## orthorhombic K₃AlBi₂ (No. 72)
r2SCAN+rVV10 results
ρ_calc: 3.98 g/cc
ΔE vs. competing phases: -6 meV atom⁻¹
E_coh: 2.39 eV per atom

## orthorhombic CsAuHg (No. 62)
r²SCAN results
ρ_calc: 8.95 g/cc
ΔE vs. competing phases: -7 meV atom⁻¹
E_coh: 1.84 eV per atom
DOS at EF: 0.22 per eV per atom

## Be3B11C2 (Cm)
r²SCAN results
ρ_calc: 2.44 g/cc
ΔE vs. competing phases: 107 meV atom⁻¹
E_coh: 6.00 eV per atom
DOS at EF: 0.16 per eV per atom

## Tl3PrTe4 (R-3m)
r²SCAN results
ρ_calc: 7.44 g/cc
DOS at EF: 0.278 per eV per atom

## monoclinic OsSiTe (No. 10)
r²SCAN results
ρ_calc: 9.99 g/cc
ΔE vs. competing phases: 506 meV atom⁻¹
E_coh: 4.83 eV per atom
DOS at EF: 0.41 per eV per atom

## rhombohedral Li₂Zr(CN₂)₃ (No. 167)
r2SCAN+rVV10 results
ρ_calc: 2.75 g/cc
ΔE vs. competing phases: -4 meV atom⁻¹
E_coh: 5.82 eV per atom

## orthorhombic Na₃TaSe₄ (No. 31)
r2SCAN+rVV10 results
ρ_calc: 3.98 g/cc
E_coh: 3.93 eV per atom

## trigonal RuRe₃O₁₂ (No. 150)
r²SCAN results
ρ_calc: 3.93 g/cc
E_coh: 5.45 eV per atom

## trigonal Zr₂NbTc₃ (No. 164)
r2SCAN+rVV10 results
ρ_calc: 9.33 g/cc
ΔE vs. competing phases: 3 meV atom⁻¹
E_coh: 6.86 eV per atom
DOS at EF: 0.82 per eV per atom

## monoclinic CuPdF₆ (No. 5)
r²SCAN results
ρ_calc: 5.15 g/cc
ΔE vs. competing phases: 8 meV atom⁻¹
E_coh: 3.26 eV per atom

## monoclinic Cu₂Al₄Te₇ (No. 5)
r²SCAN results
ρ_calc: 4.93 g/cc
ΔE vs. competing phases: 1 meV atom⁻¹
E_coh: 3.40 eV per atom

## tetragonal calcium diazide (Ca(N₃)₂) (No. 97)
r²SCAN results
ρ_calc: 2.24 g/cc
ΔE vs. competing phases: 107 meV atom⁻¹
E_coh: 4.57 eV per atom
experiment: Ca(N3)2 (Fddd): density = 2.2 g/cm³

## cubic FeTeS (No. 198)
r²SCAN results
ρ_calc: 7.13 g/cc
ΔE vs. competing phases: 179 meV atom⁻¹
E_coh: 3.48 eV per atom

## hexagonal Na₂CdSn (No. 194)
r2SCAN+rVV10 results
ρ_calc: 4.31 g/cc
ΔE vs. competing phases: -52 meV atom⁻¹
E_coh: 2.03 eV per atom
DOS at EF: 0.07 per eV per atom

## orthorhombic LaMgSi₂ (No. 65)
r²SCAN results
ρ_calc: 4.20 g/cc
E_coh: 4.37 eV per atom
DOS at EF: 0.215 per eV per atom

## tetragonal CoNi₂Be₅ (No. 123)
r²SCAN results
ρ_calc: 5.45 g/cc
ΔE vs. competing phases: 19 meV atom⁻¹
E_coh: 4.45 eV per atom
DOS at EF: 0.28 per eV per atom